Within LDA, YTaS4 [P2/c] is found to have a conventional cell volume of 246.2 Å³ and a number of atoms in the cell of 12.

tetragonal TiCuAl2 [P4/mmm, #123] was studied in r²SCAN, where its conventional cell volume equals 57.80 Å³, its number of atoms in the cell equals 4 and its volume per atom equals 14.45 Å³.

Within r2SCAN+D3(BJ)-ATM, triclinic In5SnSb3Te [P1, #1] is found to have a conventional cell volume (10 atoms) of 352.7 Å³.

Within GGA-PBE, CuAu-I ordered InGaAs2 [P-4m2, #115] is found to have a conventional cell volume of 106.5 Å³ and a number of formula units Z of 1.

Within r²SCAN, AlSi2P [Pmm2] is found to have a conventional cell volume (12 atoms) of 245.5 Å³ and a volume per atom of 20.46 Å³.

Ge5C [P3m1] was studied in PET-OMat-S (machine-learned potential), where its conventional cell volume (6 atoms) equals 119.2 Å³.

monoclinic TaVSe5 [Pm, #6] was studied in GGA-PBEsol, where its conventional cell volume (7 atoms) equals 191.6 Å³.

Within vdW-DF, tetragonal Pb2ClF5 [I4mm, #107] (remark: doubtful: it relaxed to a cell whose proportions differ from the given one's by over 8%) is found to have a conventional cell volume (Z = 2) of 418.8 Å³.

orthorhombic GdCoSi3 [Fmm2, #42] was studied in GGA-PBEsol, where its conventional cell volume equals 307.2 Å³ and its number of atoms in the cell equals 20.

Within r2SCAN+U+rVV10, orthorhombic NiZrSnO6 [P21212, #18] is found to have a conventional cell volume of 198.5 Å³, a number of atoms in the cell of 18 and a volume per atom of 11.03 Å³.

Within GGA-PBEsol, orthorhombic ordered Cu2Cd0.5Hg0.5SnTe4 [Amm2, #38] is found to have a conventional cell volume (32 atoms) of 941.0 Å³.

triclinic La2YMgSiN5 [P-1, #2] was studied in r2SCAN+rVV10, where its conventional cell volume equals 276.0 Å³ and its number of formula units Z equals 2.

Within r²SCAN, GaAlNAs [R3m] is found to have a conventional cell volume (hexagonal axes, Z = 6) of 392.3 Å³ and a volume per atom of 16.34 Å³.

trigonal ordered Sr0.5Ca0.5 [P-3m1, #164] was studied in r2SCAN+rVV10, where its conventional cell volume equals 293.8 Å³ and its number of atoms in the cell equals 6.

Within PET-OMat-S (machine-learned potential), BaSr2Ca3Si2Cl4 [C2] is found to have a conventional cell volume (24 atoms) of 734.8 Å³.

Within GAM, tetragonal Cs2AgTlCl4F2 [I4/mmm, #139] is found to have a conventional cell volume (Z = 2) of 566.3 Å³.